## alpha-titanium sesquioxide, Y_Ti defect, 1 out of 16
r2SCAN+D3(BJ)-ATM results
substitution energy: -0.58 eV

## L12 TiCo3 (Pm-3m, cubic), Fe_Co defect, 1 out of 24
DFT-PBEsol results
substitution energy: 0.24 eV

## orthorhombic K2AuSb (Cmcm, orthorhombic), Mg_Au defect, 1 out of 8
DFT-HSE06 results
remark: doubtful: it includes the strain energy of another functional's geometry
substitution energy: 0.99 eV

## tetragonal Sr2PdIn2Sn4 (I4/mmm, tetragonal), Ba_Sr defect, 1 out of 8
DFT-PBEsol results
substitution energy: -0.25 eV